DFT results

## CrB-type ScSi in Cmcm, -3% uniaxial strain along [010]
GAM results
remark: without LO-TO splitting
highest-frequency Γ mode without LO–TO splitting: 488 1/cm

## Nb4CuSi in P4/mcc, yttrium dissolved at low concentration
r2SCAN results
remark: it replaces Nb
E_sol at the solubility limit: 2.07 eV
misfit volume ΔV: 8.4 Å³ per solute atom

## Mg3CdS4 in P-43m, (210) face, outermost layer a half layer of Mg, subsurface 2 S, from the bulk band edges
r2SCAN results
valence band maximum below the vacuum level: 6.58 eV

## Cu2CdGeSeS3 in Cm, Li(Cd), in the growth that favours it most
r2SCAN with HSE06 band edges results
formation energy with the Fermi level at midgap: 0.22 eV

## LuTiTaO6 in P-31c
PBEsol results
bulk elastic modulus: 173 GPa

## La2RuRh4B4 in Fmmm
r2SCAN results
G: 96 GPa
Young's modulus: 248 GPa

## LaOI in P4/nmm, at 300 K
r2SCAN+rVV10 results
median group speed of heat-carrying modes in the direction of poorest heat conduction: 0.64 km/s
median τ_ph (heat carriers, lowest-κ direction): 14 ps

## PdF3 in R-3c, +3.6% shear strain between [1-100] and [11-20]
PBEsol results
density of states N(E) averaged over approximately E_F ± 0.2 eV: 0.699 states/eV per atom
E(ε) − E(0): 0.830 meV/atom
shear stress: 0.567 GPa